Calculated properties

## SrPd2AsH [Cmcm]
r2SCAN results
hull distance: 0.0 meV/atom
cohesive energy of the solid: 3.79 eV/atom
DOS(EF): 0.28 per eV per atom
unenhanced Sommerfeld coefficient γ: 3.25 mJ/(mol K²)
D_calc: 7.50 g cm⁻³

## NaMg4Pd5 [P4/mmm]
r2SCAN results
hull distance: 19 meV/atom
cohesive energy of the solid: 3.44 eV/atom
DOS(EF): 0.26 per eV per atom
unenhanced Sommerfeld coefficient γ: 6.1 mJ/(mol K²)
D_calc: 6.66 g cm⁻³

## MgNi2Cu3 [P6/mmm]
r2SCAN results
hull distance: 96 meV/atom
cohesive energy of the solid: 3.77 eV/atom
DOS(EF): 0.44 per eV per atom
unenhanced Sommerfeld coefficient γ: 6.18 mJ/(mol K²)
D_calc: 7.08 g cm⁻³

## Sr3Ni2Ir7 [R-3m]
r2SCAN results
hull distance: 39 meV/atom
cohesive energy of the solid: 5.63 eV/atom
DOS(EF): 0.82 per eV per atom
unenhanced Sommerfeld coefficient γ: 23.2 mJ/(mol K²)
D_calc: 13.54 g cm⁻³
heat of formation with spin-orbit effects included: -0.259 eV/atom

## La4Mg3In [R-3m]
r2SCAN results
hull distance: 12 meV/atom
cohesive energy of the solid: 3.17 eV/atom
DOS(EF): 1.14 per eV per atom
unenhanced Sommerfeld coefficient γ: 21.52 mJ/(mol K²)
D_calc: 4.94 g cm⁻³

## La3Pd6Sn5 [Pmmn]
r2SCAN results
hull distance: 19 meV/atom
cohesive energy of the solid: 4.62 eV/atom
DOS(EF): 0.48 per eV per atom
unenhanced Sommerfeld coefficient γ: 16.0 mJ/(mol K²)
D_calc: 8.80 g cm⁻³
heat of formation with spin-orbit effects included: -0.850 eV/atom

## Sc4HfNi5 [P4/mmm]
r2SCAN results
hull distance: 16 meV/atom
cohesive energy of the solid: 5.03 eV/atom
DOS(EF): 0.69 per eV per atom
unenhanced Sommerfeld coefficient γ: 16.3 mJ/(mol K²)
D_calc: 6.90 g cm⁻³
heat of formation with spin-orbit effects included: -0.459 eV/atom

## BaIn3Bi2 [C2/m]
r2SCAN+rVV10 results
hull distance: 60 meV/atom
cohesive energy of the solid: 2.93 eV/atom
DOS(EF): 0.40 per eV per atom
unenhanced Sommerfeld coefficient γ: 5.70 mJ/(mol K²)
D_calc: 7.72 g cm⁻³
heat of formation with spin-orbit effects included: -0.383 eV/atom

## Sc2ZrPd3 [Cmmm]
r2SCAN results
hull distance: 39 meV/atom
cohesive energy of the solid: 5.13 eV/atom
DOS(EF): 0.81 per eV per atom
unenhanced Sommerfeld coefficient γ: 11.40 mJ/(mol K²)
D_calc: 7.63 g cm⁻³

## Sc2TiGaN [P4/mmm]
r2SCAN results
hull distance: 58 meV/atom
cohesive energy of the solid: 5.27 eV/atom
DOS(EF): 0.40 per eV per atom
unenhanced Sommerfeld coefficient γ: 4.70 mJ/(mol K²)
D_calc: 4.68 g cm⁻³

## Ba6CuAg2 [P21/c]
r2SCAN results
hull distance: 36 meV/atom
cohesive energy of the solid: 2.52 eV/atom
DOS(EF): 0.73 per eV per atom
unenhanced Sommerfeld coefficient γ: 15.57 mJ/(mol K²)
D_calc: 4.44 g cm⁻³

## Y2AlSb [Amm2]
r2SCAN+rVV10 results
hull distance: 95 meV/atom
cohesive energy of the solid: 4.67 eV/atom
DOS(EF): 0.52 per eV per atom
unenhanced Sommerfeld coefficient γ: 4.92 mJ/(mol K²)
D_calc: 5.31 g cm⁻³
heat of formation with spin-orbit effects included: -0.862 eV/atom

## TiFe6Sn6 [P6/mmm]
r2SCAN results
hull distance: 76 meV/atom
cohesive energy of the solid: 4.00 eV/atom
DOS(EF): 0.20 per eV per atom
unenhanced Sommerfeld coefficient γ: 6.0 mJ/(mol K²)
D_calc: 8.31 g cm⁻³
heat of formation with spin-orbit effects included: 0.019 eV/atom

## PtZnSi [Pnma]
r2SCAN results
hull distance: 0.0 meV/atom
cohesive energy of the solid: 4.46 eV/atom
DOS(EF): 0.29 per eV per atom
unenhanced Sommerfeld coefficient γ: 2.04 mJ/(mol K²)
D_calc: 10.11 g cm⁻³
heat of formation with spin-orbit effects included: -0.512 eV/atom

## Sc6Ru5 [Immm]
r2SCAN results
hull distance: 67 meV/atom
cohesive energy of the solid: 5.56 eV/atom
DOS(EF): 0.60 per eV per atom
unenhanced Sommerfeld coefficient γ: 15.4 mJ/(mol K²)
D_calc: 6.62 g cm⁻³

## Ba5Sr4 [I4/mmm]
r2SCAN results
hull distance: 2 meV/atom
cohesive energy of the solid: 1.94 eV/atom
DOS(EF): 0.75 per eV per atom
unenhanced Sommerfeld coefficient γ: 16.02 mJ/(mol K²)
D_calc: 3.07 g cm⁻³